{"compound": "PbBiS3Cl", "space_group": "C2/m", "method": "r2SCAN+rVV10", "enthalpy of formation [eV atom⁻¹]": -0.6}
{"compound": "orthorhombic GaTi2V2Se8", "space_group": "Imm2", "method": "r2SCAN meta-GGA", "electron m* (∥ a) [m0]": 0.73, "electron effective mass along the b axis [m0]": 0.80, "electron mass parallel to the c-axis [m0]": 1.8}